First-principles data

Nb2PdAu (P4/mmm, #123); DFT (r2SCAN); field gradient Vzz (Nb) 1.26 ×10²¹ V/m²; quadrupole coupling size (Nb) 9.79 MHz; highest NQR line (Nb) 1.58 MHz; field gradient Vzz (Pd) -3.98 ×10²¹ V/m²; field gradient's asymmetry (Pd) 0.00
H4SnNCl3 (R3, #146); DFT (LDA) (remark: doubtful: it includes the strain energy of another functional's geometry); energy of formation -0.92 eV/atom
FrHg3F7 (C2/m, #12); DFT (r2SCAN); nearest neighbours (Hg–F) 2.16 Å; nearest neighbours (Fr–F) 2.92 Å
B1 cadmium oxide, in the CaO lattice; DFT (r2SCAN); mean distance to the nearest neighbour 2.405 Å; mean distance from the Cd site to its 6 nearest neighbours 2.405 Å
Ba2PVN4 (P4mm, #99); SevenNet-l3i5 (machine-learned potential); energy of formation -0.59 eV/atom
Ni4In7Sn (P-43m, #215); SCAN (remark: doubtful); density of states within about 0.4 eV of the Fermi level 0.437 states/eV per atom; energy of mixing from NiSn2 and NiIn2 in the Fm-3m structure -6.514 meV/atom
interface between Pb and a-HfSiO4; DFT (r2SCAN) (remark: a learned potential made the glass; this method failed a lab check: effective work function on HfO₂); effective work function 4.218 eV
Ti2WSi6 (C222, #21); DFT (r2SCAN); absorption of a small sphere in water (400 to 700 nm) 8.1 μm²/μm³; absorption of a small sphere in water (700 to 1350 nm) 5.3 μm²/μm³
single-layer MoSSe (Se side down) supported on TiN(110); r2SCAN+rVV10; unrelaxed work of separation 1.138 J/m²; spacing 2.626 Å; work function of the contact 3.063 eV; change of vacuum level on adding the sheet 1.783 eV
MgZn2Be2Te5 (R3m, #160); r2SCAN+rVV10; net moment 0.00 μB/atom
Fr3PuF7 (Cm, #8); r2SCAN+U; energy above hull 0.0 meV/atom; density 6.37 g/cm³
RbLiLa2Se4 (Cmcm, #63); r2SCAN+rVV10; vibrational free energy (50 K) 25 meV/atom; vibrational free energy (100 K) 19 meV/atom; vibrational free energy (200 K) -6 meV/atom; vibrational free energy (298 K) -42 meV/atom; vibrational free energy (600 K) -196 meV/atom; vibrational free energy (1000 K) -460 meV/atom
antiperovskite Sr3BiN, temp. 300 K; r2SCAN+rVV10; frequency below which heat is carried (50%) 65 cm-1; frequency below which heat is carried (90%) 288 cm-1
Li2PdBr6 (P-31m, #162), 2D sheet, 4-layer slab; HSE06+D3; cleavage energy 0.15 J/m2
ZrCuGeAs (P4/nmm, #129); DFT (r2SCAN); elastic constant (C11) 243 GPa; elastic constant (C12) 74.5 GPa; elastic constant (C13) 81.5 GPa; elastic constant (C33) 184 GPa; elastic constant (C44) 74.7 GPa; elastic constant (C66) 98.6 GPa
Na3Sn2ClF6 (R-3c, #167); vdW-DF3-opt2; volume 17.0 Å³/atom
TiTa3S6 (P6_322, #182); DFT (r2SCAN); bulk modulus 102 GPa
MoPd6Cu (P4/mmm, #123); DFT (r2SCAN); shear modulus 74.9 GPa; Young's modulus 199 GPa; Poisson ratio 0.33; density 11.4 g/cm³; hydrostatic bulk modulus 197 GPa; universal anisotropy index 0.89
GaBAl4N6 (Cm); PET-OMAD-S (machine-learned potential); volume 9.8 Å³/atom
Eu3Fe5O12 (Ia-3d); r2SCANh; bulk modulus 162 GPa; vs measured: bulk modulus 155 GPa (garnet, single crystal, 298 K, from single-crystal stiffnesses)
Rh5Pt7 (P-1, #2); DFT (r2SCAN); states at the Fermi level 1.46 per eV per atom
Cs2LiScI6 (P-3m1, #164), n-type carriers; r2SCAN + spin-orbit coupling; Seebeck coefficient at 300 K (doping 1e+18 per cm³) -614 μV/K; Seebeck coefficient at 300 K (doping 1e+19 per cm³) -417 μV/K; Seebeck coefficient at 300 K (doping 1e+20 per cm³) -234 μV/K; Seebeck coefficient at 300 K (doping 1e+21 per cm³) -100 μV/K
Li3ScNp2Se6 (C2/m, #12); r2SCAN shifted to the HSE06 gap; calculated onset above band gap 0.47 eV; onset of direct absorption at 10 per μm 1.92 eV; direct absorption at 589 nm 14 per μm; efficiency of an ideal solar cell 0.5 μm thick by direct absorption 19.0 %
TiNbMo6 (Amm2); DFT (r2SCAN); resistivity times mean free path along worst axis 9.65 ×10⁻¹⁶ Ω m²